formula  symmetry  method  shear modulus [GPa]  Young's modulus [GPa]  Poisson ratio (ν)  crystal density [g/cc]  K [GPa]  universal anisotropy
Li2RuF6  P42/mnm  DFT-r2SCAN  31.0  78.6  0.27  3.93  56.4  0.56